r2SCAN+rVV10 run on orthorhombic gadolinium gold tin telluride (GdAuSnTe₃) (Cmcm) finished: Gd spin moment magnitude (with SOC) = 7.01 Bohr magnetons